Computed values

1. Mg$_{3}$HgS$_{4}$ in P$\bar{4}$3m: PET-OMAD-S (machine-learned potential) conventional cell volume 185.1 Å³, number of atoms in the cell 8
2. ZnZrN$_{2}$ in R$\bar{3}$m: r²SCAN conventional cell volume (hexagonal axes, Z = 3) 136.0 Å³, volume per atom 11.33 Å³
3. LiTaCoGa in F$\bar{4}$3m: PBEsol conventional cell volume (Z = 4) 200.2 Å³, volume per atom 12.51 Å³
4. TlSr2MnO5 in P4/mmm: r²SCAN+U conventional cell volume 123.8 Å³, number of atoms in the cell 9, volume per atom 13.75 Å³
5. post-aragonite barium carbonate: r²SCAN conventional cell volume 133.0 Å³, number of atoms in the cell 10
6. Fe$_{2}$Pd$_{3}$Au in P4/mmm: LDA conventional cell volume 81.90 Å³, number of formula units Z 1, volume per atom 13.65 Å³
7. Cd$_{4}$S$_{2}$SeTe in Pm: PET-MAD-S 1.6 (machine-learned potential) conventional cell volume 227.8 Å³, number of formula units Z 1
8. Li$_{3}$BiSe$_{4}$ in Cmmm: PBEsol conventional cell volume 325.8 Å³, number of formula units Z 2, volume per atom 20.36 Å³
9. tin(II) oxide (SnO) in I4/m: rev-vdW-DF2 conventional cell volume (16 atoms) 348.2 Å³
10. Rh4NiPtAl6 in C2/m: r²SCAN conventional cell volume 317.7 Å³, number of atoms in the cell 24
11. EuFCl in P4/nmm: mBEEF conventional cell volume 121.2 Å³, number of formula units Z 2
12. Ru$_{3}$Ga in Fm$\bar{3}$m: HSE12s conventional cell volume (Z = 4) 221.4 Å³